| Crystal | Symmetry | System | Functional | Remark | Result | observed |
|---|---|---|---|---|---|---|
| Rh3Ag2Sb | #164 | (0001)-plane biaxial strain: +1.2% | r²SCAN | - | cell parameter a 4.522 Å; lattice constant c 5.434 Å; ρ 11.15 g cm⁻³; average nearest-neighbor distance ⟨dNN⟩ 2.710 Å; shortest Ag nearest-neighbour distance 2.707 Å; first-shell Ag bond distance (max.) 3.269 Å | - |
| Ni2ZrSnO6 | #146 | - | r²SCAN | not the ground state | cell parameter a 5.221 Å; lattice constant c 14.18 Å | - |
| Ta4Cu3 | #191 | - | r²SCAN | - | cell parameter a 4.925 Å; lattice constant c 5.045 Å; ρ 14.33 g cm⁻³; average nearest-neighbor distance ⟨dNN⟩ 2.567 Å; average distance d_avg from Ta to the 14 nearest atoms 2.918 Å | - |
| HfZr2Cu | #123 | - | r²SCAN | - | cell parameter a 3.168 Å; lattice constant c 7.967 Å | - |
| Ba2Bi | I4/mmm | - | r²SCAN | - | cell parameter a 5.322 Å; lattice constant c 19.27 Å | - |
| Sc4PtZn2Ga | #166 | - | r²SCAN | - | cell parameter a 4.692 Å; lattice constant c 22.90 Å | - |
| HfZrSe2Te2 | P3m1 | Sc substituting for Zr (site 1 of 2), 1 in 6 | r2SCAN+D3(BJ) | - | cell parameter a 3.860 Å; lattice constant c 26.04 Å; mean dopant-site bond length (CN = 6) 2.799 Å; relative variation of the volume per atom -0.315 % | - |
| roquesite (copper indium disulfide) | - | - | HSE06 | - | cell parameter a 5.545 Å; lattice constant c 11.18 Å; ρ 4.684 g cm⁻³; average nearest-neighbor distance ⟨dNN⟩ 2.376 Å; shortest S nearest-neighbour distance 2.343 Å; first-shell S bond distance (max.) 2.477 Å | a = 5.517, c = 11.05 Å (tetragonal), density 4.75 g/cm³ (chalcopyrite) |
| SrCrF6 | #225 | - | r²SCAN | - | cell parameter a 8.462 Å; ρ 2.780 g cm⁻³; average nearest-neighbor distance ⟨dNN⟩ 1.897 Å | - |
| arsenious sulfide | #62 | Ge at the As position (5-fold site), x_Ge = 12.5% | r2SCAN+D3(BJ) | - | cell parameter a 11.25 Å; b lattice parameter 3.480 Å; lattice constant c 11.15 Å; mean dopant-site bond length (CN = 5) 2.478 Å; relative variation of the volume per atom -0.195 % | - |
| diniobium pentoxide | #2 | - | HSE06 | - | cell parameter a 3.814 Å; b lattice parameter 3.977 Å; lattice constant c 6.691 Å | - |
| aurous iodide | #67 | - | rVV10 | - | cell parameter a 5.902 Å; b lattice parameter 6.272 Å; lattice constant c 7.153 Å; ρ 8.124 g cm⁻³; average nearest-neighbor distance ⟨dNN⟩ 2.688 Å | AuI (P42/ncm): density 8.25 g/cm³ (293 K, pycnometry) |
| germanium disulphide | #7 | - | PBEsol | - | cell parameter a 6.796 Å; b lattice parameter 22.56 Å; lattice constant c 6.797 Å; angle between the a and c axes of the conventional cell 107.4 deg | - |
| Cs2LiMnO4 | #36 | Fe at the Mn position, 1 of 4 replaced | HSE06 | - | cell parameter a 5.966 Å; b lattice parameter 12.29 Å; lattice constant c 8.223 Å; mean dopant-site bond length (CN = 4) 1.700 Å; relative variation of the volume per atom -0.127 % | - |
| n = 2 Ruddlesden–Popper Sr3Ti2O7 | - | Re at the Sr position (9-fold site), 1 of 12 replaced | HSE06 | - | cell parameter a 3.903 Å; lattice constant c 20.24 Å; relative variation of the volume per atom 0.280 % | - |
| V2Ga3Si | #43 | - | r²SCAN | - | cell parameter a 5.129 Å; b lattice parameter 17.02 Å; lattice constant c 8.914 Å; ρ 5.790 g cm⁻³; average nearest-neighbor distance ⟨dNN⟩ 2.537 Å | - |